Simulation summary

Q: What does r2SCAN give for tetragonal scheelite VBiO4 (space group #88)?
A: The volume of the unit cell is 305.8 Å³ and the number of formula units Z is 4.

Q: What does r2SCAN give for Fe2ZnSe4 (space group #12) (remark: doubtful: the cell isn't fully relaxed)?
A: The volume of the unit cell is 273.9 Å³ and the number of atoms in the cell is 14.

Task: estimate the revPBE+D3(BJ) result for Ag2Ba2CS (space group #187).
Answer: volume of the unit cell 140.8 Å³, number of formula units Z 1 and volume per atom 23.47 Å³

Q: What does MS0 give for BiSc2AgSe2 (space group #119)?
A: The volume of the unit cell (Z = 2) is 368.2 Å³ and the volume per atom is 30.68 Å³.